Calculated properties

compound & space group & case & functional & result \\
\hline
ordered K₀.₅Na₁.₅TlI₃ & C2/m, no. 12 & - & r²SCAN+rVV10 & mean energy of the filled iodine 5p states measured from the valence band edge -1.54 eV \\
C₂₂H₃₀N₄O₂ & P-1, no. 2 & - & r²SCAN+rVV10 & theoretical smallest valence-to-conduction band separation at the same k-point 1.88 eV \\
AuTlI₆ & P-1, no. 2 & - & r²SCAN+rVV10 & thallium 6s occupation number per atom 2.0; mean energy of the filled thallium 6s states measured from the valence band edge -4.15 eV; thallium 6p occupation number per atom 0.9; gold 5d occupation number per atom 9.3; mean energy of the filled gold 5d states measured from the valence band edge -4.22 eV; iodine 5p occupation number per atom 5.1 \\
RhPt3In & Cmcm & (001) surface, 7.9 Å film & HSE06 & theoretical energy band gap 0.00 eV \\
TlSr2AtO6 & R3 & - & HSE06 & theoretical energy band gap 1.68 eV \\
In₂SSe₂ & Cm, no. 8 & - & r2SCAN & lowest ω_opt(Γ) (< 0 if imaginary) 28.48 1/cm; orientation-averaged phonon thermal conductivity at 300 K 2.646 W/m·K; mean κ_lat of the monoisotopic crystal at T = 300 K 2.669 W/m·K \\
GaSr₂SbTe₅ & Cmc2₁, no. 36 & - & r²SCAN+rVV10 & mean Bader charge on strontium atoms 1.49 e; mean Bader charge on gallium atoms 0.66 e; mean Bader charge on antimony atoms 0.69 e; mean Bader charge on tellurium atoms -0.87 e \\
Nb2GeC MAX phase & P63/mmc & - & r2SCAN & E_f -0.60 eV atom⁻¹ \\
Nb₇LaO₁₂ & P2₁/c, no. 14 & - & r2SCAN & elastic shear modulus 96 GPa; Young's modulus of elasticity 244 GPa \\
In₂Au₄Na & I4/mcm, no. 140 & - & linear response in r²SCAN & electron-phonon mass enhancement parameter λ 0.60 \\
Pt₆NiCoMn₈ & Fmm2, no. 42 & - & r2SCAN & largest site-resolved magnetic moment 3.96 Bohr magnetons; saturation magnetization 0.03 T; modulus of the electron spin polarization P(E_F) 76 %; energy change from FM to the most stable non-FM ordering -45 meV per magnetic atom \\
carbon bisulfide & P4₂/mnm, no. 136 & P = 2 GPa & LDA+SOC & electron effective mass 0.79 m_e \\